Simulation summary

According to r2SCAN+rVV10, Zn₃SnSe₅ in P2₁ has a conventional cell volume of 887.4 Å³ and a number of formula units Z of 4.
At the PET-OMat-S (machine-learned potential) level, PbSi₂ in Cm shows a conventional cell volume of 632.0 Å³ and a number of formula units Z of 8.
At the MACE-MPA-0 (machine-learned potential) level, Ti2Ru3Ga in P4/mmm shows a conventional cell volume (Z = 1) of 85.88 Å³.
At the MACE-MPA-0 (machine-learned potential) level, PtPdNi₂Si₂Ge₂ in Pm shows a conventional cell volume of 114.8 Å³ and a number of atoms in the cell of 8.
According to DFT-LDA, TaPt₂ in Immm has a conventional cell volume (6 atoms) of 92.19 Å³.
According to r2SCAN+U+rVV10, K₂CoI₄ in P2₁/m has a conventional cell volume of 557.3 Å³ and a number of atoms in the cell of 14.
At the r2SCAN meta-GGA level, Na₅CoO₄F₂ in P1̄ shows a conventional cell volume of 618.7 Å³, a number of formula units Z of 4 and a volume per atom of 12.89 Å³.
At the DFT-LDA level, NbFePt2 in P4/mmm shows a conventional cell volume of 55.93 Å³ and a number of atoms in the cell of 4.
According to DFT (PBEsol), beta-PbO₂ in P4₂/mnm has a conventional cell volume (Z = 2) of 85.29 Å³.
According to DFT (PBEsol), K₂Tl₃InI₆ in C2 has a conventional cell volume of 992.6 Å³ and a number of atoms in the cell of 24.
At the r2SCAN meta-GGA level, half-Heusler LiMgP in F-43m shows a conventional cell volume (12 atoms) of 214.7 Å³.
According to MACE-MPA-0 (machine-learned potential), cubic perovskite CaRuO₃ has a conventional cell volume (Z = 1) of 60.94 Å³.
At the r2SCAN meta-GGA level, Sc₆CuTeSe in P6̄2c shows a conventional cell volume (18 atoms) of 376.7 Å³.
At the r2SCAN meta-GGA level, La₃TaSe₇ in Cmcm shows a conventional cell volume (44 atoms) of 1213 Å³.
According to DFT (PBEsol), TiW₂CN₂ in Amm2 has a conventional cell volume of 120.3 Å³ and a number of formula units Z of 2.
According to DFT (PBE), SrBa₂F₆ in P3̄m1 has a conventional cell volume of 176.8 Å³ and a number of atoms in the cell of 9.